Calculated properties

Q: What does r2SCAN meta-GGA give for C2 Ge1 Nb4 Sb1 [P-6m2]?
A: The energy above the convex hull is 63 meV atom⁻¹, the cohesive energy (E_coh) is 6.45 eV per atom, the DOS at E_F is 0.56 per eV per atom, the unrenormalised electronic heat capacity coefficient is 10.56 mJ/(mol K²), the density is 8.09 g/cm³ and the ΔH_f (incl. SOC) is -0.529 eV per atom.

Q: What does r2SCAN+rVV10 give for As2 Cd1 [I4122]?
A: The C_v(50 K) is 29.1 J/(mol K), the C_v(100 K) is 51.9 J/(mol K), the C_v(200 K) is 67.2 J/(mol K), the C_v(298 K) is 71.1 J/(mol K), the C_v(600 K) is 73.8 J/(mol K) and the C_v(1000 K) is 74.4 J/(mol K).

Task: estimate the r2SCAN meta-GGA result for I1 N1 Zn2 [Pnma].
Answer: vibrational contribution to the entropy at 50 K 27.2 J/(mol K), vibrational contribution to the entropy at 100 K 62.8 J/(mol K), vibrational contribution to the entropy at 200 K 110.0 J/(mol K), vibrational contribution to the entropy at 298 K 142.0 J/(mol K), vibrational contribution to the entropy at 600 K 205.6 J/(mol K) and vibrational contribution to the entropy at 1000 K 255.2 J/(mol K)

Task: estimate the PBEsol+DMFT result for a (0 1 0)-oriented Fe1 P1 Re1 surface [Pnma] (5.6 Å thick layer).
Answer: Sommerfeld coefficient 16.017 mJ/(mol K²)

Q: What does r2SCAN meta-GGA give for Y2MnPt3Ge4 [P-4m2]?
A: The energy above the convex hull is 8 meV atom⁻¹, the cohesive energy (E_coh) is 5.30 eV per atom, the DOS at E_F is 0.28 per eV per atom, the unrenormalised electronic heat capacity coefficient is 6.6 mJ/(mol K²), the density is 10.07 g/cm³ and the ΔH_f (incl. SOC) is -0.882 eV per atom.

Q: What does r2SCAN meta-GGA give for Cu1 N1 Sc3 [Imma]?
A: The energy above the convex hull is 1 meV atom⁻¹, the cohesive energy (E_coh) is 5.15 eV per atom, the DOS at E_F is 0.70 per eV per atom, the unrenormalised electronic heat capacity coefficient is 8.25 mJ/(mol K²) and the density is 4.34 g/cm³.

Q: What does PBEsol+DMFT give for corundum V2O3 [R-3c] (+1% equibiaxial strain in (11-20))?
A: The Sommerfeld coefficient is 50.30 mJ/(mol K²).

Task: estimate the r2SCAN meta-GGA result for Bi1 In1 O3 [R3c].
Answer: vibrational contribution to the entropy at 50 K 14.0 J/(mol K), vibrational contribution to the entropy at 100 K 40.0 J/(mol K), vibrational contribution to the entropy at 200 K 88.5 J/(mol K), vibrational contribution to the entropy at 298 K 127.0 J/(mol K), vibrational contribution to the entropy at 600 K 206.0 J/(mol K) and vibrational contribution to the entropy at 1000 K 268.0 J/(mol K)